[DFT (r2SCAN)] SrZnSnSe4 in Ama2: refractive index for light polarized along the a axis = 2.329, refractive index for polarisation parallel to the b-axis = 2.440, nc = 2.646
[DFT (r2SCAN)] GaAlO3 in Pna21: refractive index for light polarized along the a axis = 1.864, refractive index for polarisation parallel to the b-axis = 1.858, nc = 1.833